Simulation summary

We ran DFT (PBEsol) on alpha-quartz SiO$_2$ (at a pressure of 2 GPa) and found that its change in volume is -5.380 %.

When γ-TiCu (at a pressure of 6 GPa) is calculated with DFT (PBEsol), the change in volume is -3.697 %.

We ran DFT (PBEsol) on CaCN$_2$ (R$\bar{3}$m) (at a pressure of 2 GPa) and found that its change in volume is -2.679 %.

We ran DFT (PBEsol) on NaHF$_2$ (R$\bar{3}$m) (at a pressure of 6 GPa) and found that its change in volume is -13.03 %.

When Co2ZrSi2 (I4/mmm) (at 10 GPa) is calculated with DFT (PBEsol), the change in volume is -4.430 %.

We ran DFT (PBEsol) on cristobalite-like BPO$_4$ (at a pressure of 1.5 GPa) and found that its change in volume is -2.729 %.

We ran rev-vdW-DF2 on C (R$\bar{3}$m) (at a pressure of 3 GPa) and found that its change in volume is -5.788 %.

We ran DFT (PBEsol) on gamma-TiAl (at a pressure of 6 GPa) and found that its change in volume is -4.459 %.

When theta-TaN (at a pressure of 6 GPa) is calculated with DFT (r2SCAN), the change in volume is -1.600 %.

We ran DFT (PBEsol) on wurtzite ZnS (at a pressure of 7.5 GPa) and found that its change in volume is -7.690 %.

We ran DFT (PBEsol) on 3R-AgInO$_2$ (at a pressure of 8 GPa) and found that its change in volume is -5.730 %.